First-principles data

1. MgNi2Ge (Cmcm): DFT-r2SCAN plasma frequency ωp 4.20 eV, root mean square (RMS) electron velocity on the Fermi surface 5.37 ×10⁵ m/s, product of electrical resistivity ρ and carrier mean free path λ 16.3 ×10⁻¹⁶ Ω m², lowest plasma frequency ωp 3.26 eV, highest plasma frequency ωp in any direction 5.15 eV, resistivity × MFP along the best axis 11.3 ×10⁻¹⁶ Ω m²
2. trigonal titanium tantalum carbide TiTaC₂(101̄0) surface (#164), 8.9 Å thin film: DFT-PBEsol surface energy 4.05 J m-2
3. zinc-blende CdS (F-43m), interstitial Mo: DFT-HSE06 (remark: further charges may be stable) Franck-Condon shift dFC for capture of an electron by a center of charge +3 0.54 eV, emission linewidth at 300 K for electron capture by the +3 charge state 0.41 eV
4. YScAu6 (Pmm2), (010) surface, ending in half a plane of ScAu over 2 Au: DFT-r2SCAN outward relaxation of surface Sc atoms relative to the slab center -0.46 angstrom, outward relaxation of surface Au atoms relative to the slab center -0.11 angstrom
5. Ca2Ni3CuAs4 (P-4m2): DFT-r2SCAN minimum Ni–As interatomic distance 2.34 angstrom, minimum Cu–As interatomic distance 2.45 angstrom, minimum Ca–As interatomic distance 3.12 angstrom
6. tetragonal zirconium tungsten oxide ZrWO₄ (#141): r²SCAN+U electric field gradient Vzz at O -3.01 ×10²¹ V/m², ηQ(O) 0.98, size of the O NMR quadrupolar coupling CQ 1.86 MHz, highest O NQR frequency 0.495 MHz
7. tetragonal yttrium rhodium antimonide YRh₂Sb₂ (#129): DFT-r2SCAN R at λ = 450 nm 41 %, R at λ = 550 nm 43 %, R at λ = 633 nm 49 %, R at λ = 650 nm 51 %
8. triclinic BaAu₂SiSe₃S (#1), at T = 600 K: r²SCAN+rVV10 median group velocity of heat-carrying phonons along the direction of lowest thermal conductivity 0.80 km/s, median lifetime of heat-carrying phonons along the direction of lowest thermal conductivity 4.7 ps
9. hexagonal Mg₅ZnGa₂ intermetallic (#194): DFT-r2SCAN ΔEf -0.10 eV per atom
10. ScZrTc2 (Fm-3m): DFT-PBEsol ΔEf -0.20 eV per atom
11. monoclinic titanium vanadium chloride Ti₂VCl₆ (#12): r²SCAN+U+rVV10 E_exf 12.9 meV/Å^2, E_exf per atom 50 meV atom⁻¹, ionisation energy I of the free-standing layer 5.31 eV, monolayer electron affinity χ 3.17 eV
12. tetragonal strontium ruthenium iridium silicide SrRuIrSi₂ (#119): DFT-r2SCAN orbital-resolved DOS at EF for Sr 4d (eV⁻¹ per Sr atom) 0.38, orbital-resolved DOS at EF for Ru 4d (eV⁻¹ per Ru atom) 0.59, orbital-resolved DOS at EF for Ir 5d (eV⁻¹ per Ir atom) 0.27, orbital-resolved DOS at EF for Si 3p (eV⁻¹ per Si atom) 0.25